When trigonal Si3GeSn2 (P3m1) (ε_biax = -3% in the (0001) plane, all other strains zero) is calculated with LAK, the density of states within about 0.4 eV of the Fermi energy is 0.144 states/eV per atom.
When a neutral Zr vacancy (V_Zr) in tetragonal CuPt6Zr (P4/mmm) (cell size N_atoms = 32) is calculated with HISS, the density of states within about 0.4 eV of the Fermi energy is 0.634 states/eV per atom.